DFT results

We ran r2SCAN on Na3InI2Cl4 (space group P-1) (+3% biaxial strain in the (001) plane, other dimensions held) (remark: without LO-TO splitting) and found that its highest zone-center phonon is 215 cm-1. We ran SevenNet-0+D3(BJ) (machine-learned potential) on BrS2Sb2ScSe2 (space group No. 12) (-2% uniaxial strain along [010]) (remark: without LO-TO splitting) and found that its highest zone-center phonon is 288 cm-1.